formula  symmetry  functional  result
AgAu5  Cm  r²SCAN  cell volume 210.4 Å³; number of formula units Z 2
Nb6CN2  P-31m  r²SCAN+SOC  conventional cell volume (Z = 1) 122.9 Å³
Sn4S6TeSe  Cm  r²SCAN+D3(BJ)  cell volume V (24 atoms) 606.6 Å³
SrRu2SiP  I4mm  PET-OMat-S (machine-learned potential)  unit cell volume 182.3 Å³; number of atoms in the cell 10; volume per atom 18.23 Å³
Sc3Pt2  P-3m1  r²SCAN+SOC  unit cell volume 101.1 Å³; number of atoms in the cell 5
Ca6Sn2NF  Fm-3m  HSE  cell volume 944.8 Å³; number of atoms in the cell 40
scandium pyrogermanate  C2/c  GGA-PBE  volume of the unit cell 564.6 Å³; number of atoms in the cell 44; volume per atom 12.83 Å³
SrAlSiH  P3m1  r²SCAN+rVV10  unit cell volume 75.76 Å³; number of formula units Z 1; volume per atom 18.94 Å³
Rb2SbCl6  Fm-3m  r²SCAN  unit cell volume 1064 Å³; number of formula units Z 4
Ba3Ca2SnS6  C2  r²SCAN+rVV10+SOC  cell volume V (24 atoms) 677.2 Å³
LiTh2Ru3  R-3m  r²SCAN  cell volume V (hexagonal axes, Z = 3) 331.2 Å³
ZrTiSi2  Amm2  GGA-PBEsol  unit cell volume 127.9 Å³; number of atoms in the cell 8